DFT results

[r²SCAN] tetragonal Sc₄Ni₃Cu intermetallic [P4/mmm, no. 123]: unscreened intraband plasma energy = 5.48 eV, minimum principal-axis bare plasma energy ħω_p,min = 3.94 eV, lowest volume plasmon energy Ep = 13.36 eV, −ε1/ε2 at 633 nm = 0.16, percentage of solar radiation absorbed by an opaque slab = 40 %, VLT (10 nm film) = 51 %
[r²SCAN] gallium mononitride, Be–As defect pair (Be_{Ga}–As_{N}) (remark: As_N–Be_Ga can rearrange into a lower defect): metastable E(+3/+2) - E_VBM = -0.54 eV